[r2SCAN] orthorhombic La3Ga3Ge2 in #63: formation energy from the elements = -0.81 eV per atom
[r2SCAN, from the Fermi surface] YTe3Se in P4/nmm: direction-averaged plasma frequency = 6.96 eV
[HSE06] monoclinic HgMnBr3 in #12: calculated VBM–CBM gap = 3.20 eV
[r2SCAN+U] K4PuO5 in P-1: magnitude of the Pu spin magnetic moment with spin-orbit coupling = 1.90 μ_B, spin contribution to the total magnetic moment with SOC = 1.88 μB per formula unit
[r2SCAN+U] orthorhombic SrV3O7 in #59: largest sphere-integrated spin magnetic moment = 0.71 μ_B, total energy of the lowest non-AM ordering minus that of the lowest AM ordering = -2.7 meV per magnetic atom
[r2SCAN] orthorhombic InSe2O5F in #20: one-dimensional r.m.s. amplitude of vibration of indium atoms at 298 K = 0.094 angstrom, one-dimensional r.m.s. amplitude of vibration of selenium atoms at 298 K = 0.099 angstrom, one-dimensional r.m.s. amplitude of vibration of oxygen atoms at 298 K = 0.128 angstrom, one-dimensional r.m.s. amplitude of vibration of fluorine atoms at 298 K = 0.130 angstrom
[PBEsol] tetragonal SnSi2 in #141: min. optical phonon freq. at Γ (imag. as negative) = 66.75 cm⁻¹, isotropic average of the lattice thermal conductivity tensor at 300 K = 37.79 W m-1 K-1, lattice contribution to the thermal conductivity normal to the c axis at 300 K = 43.01 W m-1 K-1, lattice thermal conductivity in the c direction at 300 K = 27.33 W m-1 K-1, orientation-averaged phonon thermal conductivity at 300 K for isotopically pure material = 42.41 W m-1 K-1
[r2SCAN] tetragonal HoTi3Sn in #129: cell volume per atom = 21.1 Å^3/atom
[r2SCAN] rhombohedral BaMgSeSO8 in #146, at 7.5 GPa: cell volume per atom = 11.9 Å^3/atom
[PBEsol] In2GaAlP4 in P3m1, at 6 GPa: min. optical phonon freq. at Γ (imag. as negative) = 35.95 cm⁻¹
[HSE06] Cu3ZnFe4O12 in Im-3: largest magnitude of the magnetisation integrated over one Fe-centred atomic sphere = 3.87 μ_B
[PBEsol] K3BrI2 in P-3m1: cell volume per atom = 40.4 Å^3/atom
[HSE06] monoclinic C14H12BrNO in #4: calculated direct band gap = 3.83 eV, bandgap calculated with spin–orbit coupling (SOC) = 3.77 eV
[r2SCAN with HSE06 band edges] rhombohedral BaTiO3, aluminum on the titanium site (Al_Ti): (0/-) acceptor level above the valence band = 0.78 eV, (0/-) acceptor level below the conduction band = 3.18 eV
[r2SCAN] K3(CO3)F in R-3c: rigidity modulus = 15.8 GPa, Young's modulus (Y) = 41.1 GPa, transverse contraction ratio = 0.30, density = 2.55 g/cm3, bulk modulus = 34.4 GPa, AU = 0.21
[r2SCAN] trigonal Ni2RuRh2 in #164: main component Vzz of the EFG tensor at Ni = 0.12 ×10²¹ V/m², EFG asymmetry parameter η at the Ni site = 0.00, magnitude of e²qQ/h at the Ni site = 0.481 MHz, max. NQR freq. (Ni) = 0.241 MHz, main component Vzz of the EFG tensor at Ru = 1.61 ×10²¹ V/m², EFG asymmetry parameter η at the Ru site = 0.00
[r2SCAN] monoclinic SnGeF6 in #12: rigidity modulus = 12.5 GPa, Young's modulus (Y) = 32.7 GPa, transverse contraction ratio = 0.31, density = 4.80 g/cm3, bulk modulus = 4.6 GPa, AU = 42
[SG4] Ga4Al2As3Sb3 in P3m1: formation energy from the elements = -0.14 eV per atom
[r2SCAN] rhombohedral Ca3CrTa3N8 in #166: energy above the ground-state hull = 55 meV atom⁻¹, atomisation energy per atom = 6.10 eV per atom, density = 7.36 g/cm3, energy of formation including the spin-orbit interaction = -1.299 eV per atom
[GFN1-xTB (tight binding)] cubic IrPd7 in #225: longitudinal wave velocity of the polycrystalline aggregate = 3.895 km/s, polycrystalline shear wave velocity = 1.359 km/s, elastic-constant Debye temperature TD = 183.9 K
[r2SCAN+rVV10] Fm-3m TiN(100) on C2/m As2Te3(001): closest atomic contact across the interface = 2.64 angstrom, interfacial dipole energy = -1.80 eV
[r2SCAN] Sc8Sn in I4/mmm, 119Sn Mössbauer spectrum: δIS (Sn, rel. to CaSnO3 or SnO2) = 1.60 mm/s, quadrupole splitting ΔEQ of Sn = 0.38 mm/s, main component Vzz of the EFG tensor at Sn = -4.61 ×10²¹ V/m², EFG asymmetry parameter η at the Sn site = 0.00
[HISS+SOC] rhombohedral Ca2AuB in #160, on the lattice of Ca2IrB: calculated VBM–CBM gap = 0.00 eV
[SevenNet-l3i5 (machine-learned potential)] tetragonal Cs4RbAgO2Se in #123: cell volume per atom = 38.0 Å^3/atom
[r2SCAN+rVV10] monoclinic C2H4Li2N2O6S in #14: C11 = 86.0 GPa, C12 = 35.9 GPa, C13 = 28.6 GPa, C22 = 52.7 GPa, C23 = 29.1 GPa, C33 = 51.9 GPa
[r2SCAN] monoclinic Zr3CoGa3 in #12: logarithmic derivative of the magnetic moment with respect to volume = 2.12, bulk modulus = 122 GPa
[r2SCAN+rVV10] triclinic C26H28Cl2CuN4O8 in #2: main component Vzz of the EFG tensor at Cu = -7.45 ×10²¹ V/m², EFG asymmetry parameter η at the Cu site = 0.34, magnitude of e²qQ/h at the Cu site = 39.6 MHz, max. NQR freq. (Cu) = 20.2 MHz, main component Vzz of the EFG tensor at Cl = 12.9 ×10²¹ V/m², EFG asymmetry parameter η at the Cl site = 0.23
[r2SCAN+rVV10] tetragonal Fr2NaI in #123: imaginary part of the dielectric constant due to interband transitions at 0.5 eV = 28, imaginary part of the dielectric constant due to interband transitions at 0.75 eV = 9.1, imaginary part of the dielectric constant due to interband transitions at 1 eV = 3.1, imaginary part of the dielectric constant due to interband transitions at 1.25 eV = 2.7, imaginary part of the dielectric constant due to interband transitions at 1.5 eV = 5.6, imaginary part of the dielectric constant due to interband transitions at 2 eV = 1.9
[r2SCAN] rhombohedral AuSiP in #160, at 300 K: phonon thermal conductivity in the a direction inside one 100 nm grain = 14 W m-1 K-1, intragranular κ_lat along the b axis (grain size 100 nm) = 14 W m-1 K-1, single-grain lattice thermal conductivity κl (c axis, 100 nm grain) = 14 W m-1 K-1
[r2SCAN+rVV10 with HSE06 band edges] orthorhombic BaCaMgSbP in #36, antimony vacancy (V_Sb) (remark: further charges may be stable): 0–0 transition energy for electron capture starting from charge state +2 = 0.85 eV, Franck–Condon shift for electron capture at charge +2 = 0.26 eV, average phonon energy for electron capture in charge state +2 = 23 meV, lower bound on the HR factor for electron capture at charge +2 = 11.2, configuration-coordinate crossing-point barrier for electron capture by the +2 charge state = 0.33 eV, peak photon energy emitted if electron capture by the +2 charge state is radiative = 0.59 eV
[r2SCAN] monoclinic YBS3O12 in #15: effective hole mass along the crystallographic c axis = 13 m0, hole effective mass along the b axis = 42 m0
[r2SCAN] hexagonal LaCuZn in #187: CIELAB lightness = 85, CIELAB a* (+ red, − green) = -2, CIELAB b* = 16, CIELAB chroma = 16